First-principles data

* tetragonal Hf2As3S [P4mm]: DFT (PBEsol) ρλ figure of merit for basal-plane transport 13.49 10⁻¹⁶ Ω m², c-axis resistivity scaling figure of merit (ρ_0λ) 206.8 10⁻¹⁶ Ω m², polycrystalline Poisson's ratio ν (Hill average) 0.287, polycrystalline longitudinal sound velocity 4.745 km s⁻¹, polycrystalline transverse sound velocity 2.594 km s⁻¹, Debye temperature (elastic) 328.5 K